PbSnTe2 (space group R-3m)
functional: r2SCAN+rVV10
theoretical density: 7.32 g/cc
decomposition energy (negative if stable): 5 meV atom⁻¹
E_coh: 3.28 eV per atom

Zr3C (space group R3)
functional: r2SCAN meta-GGA
theoretical density: 6.31 g/cc
decomposition energy (negative if stable): 22 meV atom⁻¹
E_coh: 6.70 eV per atom
electronic density of states at the Fermi level N(E_F): 0.40 per eV per atom

Zr2TiGa3 (space group P4/mmm)
functional: r2SCAN meta-GGA
theoretical density: 6.821 g/cc
average nearest-neighbor distance ⟨d_NN⟩: 2.771 Å
cell length a: 3.518 Å
lattice constant c: 8.644 Å
mean first-shell distance ⟨R⟩ for the Ga site: 3.012 Å

K3Na(SeO4)2 (space group C2/c)
functional: r2SCAN meta-GGA
theoretical density: 3.19 g/cc
decomposition energy (negative if stable): -7 meV atom⁻¹
E_coh: 3.79 eV per atom

a-Zr62Ti12Si26
functional: r2SCAN meta-GGA
remark: a learned potential made the glass
density (d): 5.783 g/cc
energy of formation: -0.404 eV per atom

B33 TiNi (space group Cmcm)
functional: r2SCAN meta-GGA
theoretical density: 6.54 g/cc
decomposition energy (negative if stable): -32 meV atom⁻¹
E_coh: 5.07 eV per atom
electronic density of states at the Fermi level N(E_F): 0.38 per eV per atom
lab value: TiNi (phase not stated): density = 6.45 g/cm³ (near-equiatomic alloy)

Li4CoSbO6 (space group C2)
functional: r2SCAN+U
theoretical density: 4.78 g/cc
decomposition energy (negative if stable): -9 meV atom⁻¹

melt-quenched amorphous Si0.83Mg0.17O0.452N0.918
functional: r2SCAN+rVV10
remark: a learned potential made the glass
mass per unit volume: 2.87 g/cc

ScZr3Ru4 (space group Im-3m)
functional: r2SCAN meta-GGA
theoretical density: 8.80 g/cc
decomposition energy (negative if stable): -1 meV atom⁻¹
E_coh: 6.52 eV per atom
electronic density of states at the Fermi level N(E_F): 0.25 per eV per atom

Ca3CuNi2N3 (space group Cccm)
functional: DFT (PBEsol)
theoretical density: 4.36 g/cc
decomposition energy (negative if stable): 21 meV atom⁻¹
electronic density of states at the Fermi level N(E_F): 0.18 per eV per atom

Y2Pt3Ge5 (space group Cmc21)
functional: r2SCAN meta-GGA
theoretical density: 10.22 g/cc
decomposition energy (negative if stable): 42 meV atom⁻¹
E_coh: 5.28 eV per atom
electronic density of states at the Fermi level N(E_F): 0.27 per eV per atom

MgRhGe (space group P4/nmm)
functional: r2SCAN meta-GGA
theoretical density: 6.53 g/cc
decomposition energy (negative if stable): 32 meV atom⁻¹
E_coh: 4.25 eV per atom
electronic density of states at the Fermi level N(E_F): 0.40 per eV per atom

Li2UON2 (space group P4/mmm)
functional: r2SCAN meta-GGA
theoretical density: 6.17 g/cc
decomposition energy (negative if stable): 221 meV atom⁻¹
E_coh: 5.06 eV per atom

Mn2FeB2 (space group Cmmm)
functional: r2SCAN meta-GGA
theoretical density: 6.96 g/cc
decomposition energy (negative if stable): 102 meV atom⁻¹
E_coh: 4.97 eV per atom
electronic density of states at the Fermi level N(E_F): 0.39 per eV per atom

BaNb2O6 (space group Pbam)
functional: r2SCAN meta-GGA
theoretical density: 5.57 g/cc
decomposition energy (negative if stable): -51 meV atom⁻¹
E_coh: 6.67 eV per atom
lab value: BaNb2O6 (orthorhombic): density = 5.44 g/cm³ (298 K)

Al4Te2SeS (space group R3m)
functional: HSE06+D3
theoretical density: 3.589 g/cc
average nearest-neighbor distance ⟨d_NN⟩: 2.513 Å
cell length a: 3.861 Å
lattice constant c: 50.98 Å
average distance from the Al site to its 4 nearest neighbors: 2.535 Å

Sr2MnNbO6 (space group I4/mmm)
functional: r2SCAN+U
theoretical density: 5.53 g/cc

Ca2Pd5Au2Bi (space group P4/mbm)
functional: r2SCAN meta-GGA
theoretical density: 10.40 g/cc
decomposition energy (negative if stable): -7 meV atom⁻¹
E_coh: 3.96 eV per atom
electronic density of states at the Fermi level N(E_F): 0.28 per eV per atom

W3Ru5B2 (space group P4/mbm)
functional: r2SCAN meta-GGA
theoretical density: 13.98 g/cc
decomposition energy (negative if stable): 82 meV atom⁻¹
E_coh: 6.88 eV per atom
electronic density of states at the Fermi level N(E_F): 0.79 per eV per atom

Be2Si2As3P (space group C2)
functional: r2SCAN meta-GGA
theoretical density: 3.73 g/cc
decomposition energy (negative if stable): 4 meV atom⁻¹
E_coh: 3.95 eV per atom

melt-quenched amorphous Ga8Se92
functional: r2SCAN+rVV10
remark: a learned potential made the glass
density (d): 4.280 g/cc
Young's modulus: 14.394 GPa
average coordination number Z: 2.210
mean bond length ⟨d⟩: 2.375 Å
energy of formation: -0.034 eV per atom

half-Heusler LiMgSb
functional: DFT (PBEsol)
theoretical density: 3.524 g/cc
average nearest-neighbor distance ⟨d_NN⟩: 2.861 Å
cell length a: 6.607 Å
average distance from the Sb site to its 8 nearest neighbors: 2.861 Å
lab value: a = 6.61 Å

La2NiFeO6 (space group C2/m)
functional: r2SCAN+U
theoretical density: 6.88 g/cc

G-phase Ta6Fe16Si7
functional: r2SCAN meta-GGA
theoretical density: 9.94 g/cc
decomposition energy (negative if stable): 54 meV atom⁻¹
E_coh: 5.66 eV per atom
electronic density of states at the Fermi level N(E_F): 0.55 per eV per atom

AgAuRu2Se5 (space group Pc)
functional: r2SCAN+rVV10
theoretical density: 8.77 g/cc
decomposition energy (negative if stable): 61 meV atom⁻¹
E_coh: 4.11 eV per atom
electronic density of states at the Fermi level N(E_F): 0.06 per eV per atom

a-Ni59Co26Hf15
functional: r2SCAN meta-GGA
remark: a learned potential made the glass
density (d): 10.490 g/cc
energy of formation: -0.125 eV per atom

MnNiCu2 (space group I4/mmm)
functional: r2SCAN meta-GGA
theoretical density: 8.468 g/cc
average nearest-neighbor distance ⟨d_NN⟩: 2.505 Å
cell length a: 3.543 Å
lattice constant c: 7.523 Å
average distance from the Ni site to its 12 nearest neighbors: 2.557 Å

Sr2HgS3 (space group I4/mmm)
functional: r2SCAN+rVV10
theoretical density: 5.18 g/cc
decomposition energy (negative if stable): 114 meV atom⁻¹
E_coh: 3.94 eV per atom

Y4Fe4Ga (space group C2/m)
functional: r2SCAN meta-GGA
theoretical density: 5.77 g/cc

Mg3PtAl3Ge2 (space group P-62m)
functional: r2SCAN meta-GGA
theoretical density: 5.23 g/cc
decomposition energy (negative if stable): 6 meV atom⁻¹
E_coh: 3.76 eV per atom
electronic density of states at the Fermi level N(E_F): 0.18 per eV per atom

PtSb4Si4Te11 (space group P1)
functional: r2SCAN+rVV10
theoretical density: 5.91 g/cc
decomposition energy (negative if stable): 79 meV atom⁻¹
E_coh: 3.33 eV per atom

Li3FeSiO5 (space group Pna21)
functional: r2SCAN+U
theoretical density: 2.99 g/cc
decomposition energy (negative if stable): 4 meV atom⁻¹